When CuScSSe in C2/m, No. 12 is calculated with HISS, the calculated energy gap is 2.21 eV.

We ran HSE06 on Sb5O10P in P212121, No. 19 and found that its calculated energy gap is 4.33 eV.

When HgBaBr6 in P2/m, No. 10 is calculated with HSE06, the calculated energy gap is 2.47 eV.

When UYCsSe5 in Cmcm, No. 63 is calculated with r2SCAN+rVV10, the calculated energy gap is 0.60 eV.

When BiCa2F in P21/c, No. 14 is calculated with r2SCAN+rVV10, the calculated energy gap is 1.48 eV.

When Fe5Ge2 in Ibam, No. 72 (-1% (001) biaxial strain) is calculated with HSE06, the calculated energy gap is 0.00 eV.

When CuHgPCl in P21/c is calculated with r2SCAN+rVV10, the calculated energy gap is 0.99 eV.

When Sn2Hf3Al2Ga2O16 in C2/m, No. 12 is calculated with HSE06, the calculated energy gap is 4.79 eV.

We ran r2SCAN+rVV10 on NpAg3Cl7 in Cm, No. 8 and found that its calculated energy gap is 1.06 eV.

We ran PBEsol on an ordered LaIn0.5Ga0.5(110) slab in Fm-3m, No. 225 (film thickness 10.8 Å) and found that its calculated energy gap is 0.00 eV.

When C10H8Cl2MnN2 in Pban, No. 50 is calculated with HSE06, the calculated energy gap is 2.79 eV.

We ran HSE06 on InAuO2 in P63/mmc, No. 194 and found that its calculated energy gap is 1.07 eV.

When AlBN2 in Pmc21, No. 26 is calculated with HSE06, the calculated energy gap is 5.55 eV.

When NiY2B4O10 in P21/c, No. 14 is calculated with r2SCAN+U, the calculated energy gap is 3.93 eV.

We ran DD-r2SCANH on MoSrS4 in I41/a, No. 88 and found that its calculated energy gap is 1.87 eV.

We ran r2SCAN on La2PtCu3 in Pmm2 and found that its calculated energy gap is 0.00 eV.

We ran r2SCAN on Mg2FeH6 (magnesium iron hexahydride) in Fm-3m, No. 225 (applied [110]–[001] shear of +6.75%) and found that its calculated energy gap is 2.42 eV.

We ran PBEsol on Sn3MgPb2Se6 in C2/m, No. 12 and found that its calculated energy gap is 0.16 eV.

We ran r2SCAN+rVV10 on Ir3NiSc4 in I4/mmm, No. 139 and found that its calculated energy gap is 0.00 eV.

We ran HISS on Pb2C in I-4m2, No. 119 and found that its calculated energy gap is 0.00 eV.

We ran HSE06 on SnGeSe4 in C2 (-3% uniaxial strain along [100], other dimensions held) and found that its calculated energy gap is 2.42 eV.

We ran HSE06 on ordered KBr0.2Cl0.8 in C2/m, No. 12 and found that its calculated energy gap is 6.06 eV.

When ordered VMn2Ge0.5Si0.5 in P4/mmm, No. 123 (ordered P4/mmm structure with 100% unlike-atom pairs) is calculated with r2SCAN+rVV10 (remark: doubtful), the calculated energy gap is 0.00 eV.

We ran HSE06 on HgSiTe in Pmmn, No. 59 (cell parameters taken from HgSiSe) (remark: doubtful: it relaxed to a cell whose proportions differ from the given one's by over 8%) and found that its calculated energy gap is 0.00 eV.